Calculated properties

Task: estimate the r²SCAN result for TlPO4 in Cmcm (at 600 K).
Answer: 50% thermal conductivity accumulation frequency at 100 nm grain size 62 1/cm and 90% thermal conductivity accumulation frequency at 100 nm grain size 286 1/cm

Q: What does r²SCAN give for Al$_{3}$O$_{3}$N in R$\bar{3}$m (evaluated at temperature T = 600 K)?
A: The 50% thermal conductivity accumulation frequency at 100 nm grain size is 185 1/cm and the 90% thermal conductivity accumulation frequency at 100 nm grain size is 467 1/cm.

Q: What does r²SCAN give for Ca5SnS6 in C2/m (at 300 K)?
A: The 50% thermal conductivity accumulation frequency at 100 nm grain size is 125 1/cm and the 90% thermal conductivity accumulation frequency at 100 nm grain size is 251 1/cm.

Q: What does r²SCAN+rVV10 give for AgBi$_{5}$Te$_{8}$ in F$\bar{4}$3m (evaluated at temperature T = 300 K)?
A: The 50% thermal conductivity accumulation frequency at 100 nm grain size is 16 1/cm and the 90% thermal conductivity accumulation frequency at 100 nm grain size is 74 1/cm.

Q: What does r²SCAN give for Cu2Mg7O9 in P-1 (at 300 K)?
A: The 50% thermal conductivity accumulation frequency at 100 nm grain size is 135 1/cm and the 90% thermal conductivity accumulation frequency at 100 nm grain size is 377 1/cm.

Task: estimate the r²SCAN+U result for AgFe(CO$_{3}$)$_{2}$ in R$\bar{3}$ (evaluated at temperature T = 300 K).
Answer: 50% thermal conductivity accumulation frequency at 100 nm grain size 70 1/cm and 90% thermal conductivity accumulation frequency at 100 nm grain size 205 1/cm

Q: What does r²SCAN give for BaGaPO in P3m1 (evaluated at temperature T = 600 K)?
A: The 50% thermal conductivity accumulation frequency at 100 nm grain size is 63 1/cm and the 90% thermal conductivity accumulation frequency at 100 nm grain size is 166 1/cm.

Task: estimate the r²SCAN result for EuTaO4 (europium tantalum oxide) in C2/c (at 300 K).
Answer: 50% thermal conductivity accumulation frequency at 100 nm grain size 84 1/cm and 90% thermal conductivity accumulation frequency at 100 nm grain size 364 1/cm

Q: What does r²SCAN give for ScNbO$_{4}$ (scandium niobate) in Pnc2 (evaluated at temperature T = 600 K)?
A: The 50% thermal conductivity accumulation frequency at 100 nm grain size is 95 1/cm and the 90% thermal conductivity accumulation frequency at 100 nm grain size is 295 1/cm.

Q: What does r²SCAN give for CaO in P63/mmc (at 300 K)?
A: The 50% thermal conductivity accumulation frequency at 100 nm grain size is 148 1/cm and the 90% thermal conductivity accumulation frequency at 100 nm grain size is 264 1/cm.

Task: estimate the r²SCAN result for Mg$_{2}$InSbO$_{6}$ in R3 (evaluated at temperature T = 600 K).
Answer: 50% thermal conductivity accumulation frequency at 100 nm grain size 90 1/cm and 90% thermal conductivity accumulation frequency at 100 nm grain size 188 1/cm

Q: What does r²SCAN give for La$_{3}$CuGeS$_{7}$ in P6$_{3}$ (evaluated at temperature T = 600 K)?
A: The 50% thermal conductivity accumulation frequency at 100 nm grain size is 43 1/cm and the 90% thermal conductivity accumulation frequency at 100 nm grain size is 95 1/cm.

Task: estimate the r²SCAN result for ZnBeS$_{2}$ in P3m1 (evaluated at temperature T = 300 K).
Answer: 50% thermal conductivity accumulation frequency at 100 nm grain size 113 1/cm and 90% thermal conductivity accumulation frequency at 100 nm grain size 237 1/cm

Task: estimate the r²SCAN result for CaN in C2/m (evaluated at temperature T = 300 K).
Answer: 50% thermal conductivity accumulation frequency at 100 nm grain size 112 1/cm and 90% thermal conductivity accumulation frequency at 100 nm grain size 255 1/cm

Q: What does r²SCAN give for GdY15O24 in C2 (at 600 K)?
A: The 50% thermal conductivity accumulation frequency at 100 nm grain size is 69 1/cm and the 90% thermal conductivity accumulation frequency at 100 nm grain size is 172 1/cm.

Q: What does r²SCAN give for Ca$_{2}$PdF$_{6}$ in Cmce (evaluated at temperature T = 300 K)?
A: The 50% thermal conductivity accumulation frequency at 100 nm grain size is 78 1/cm and the 90% thermal conductivity accumulation frequency at 100 nm grain size is 227 1/cm.